Simulation summary

Crystal & Space group & Theory & Cell volume V [Å³] & Number of atoms in the cell & Volume per atom [Å³] \\
\hline
wurtzite gallium phosphide & P6$_{3}$mc, no. 186 & r2SCAN & 81.04 & 4 & 20.26 \\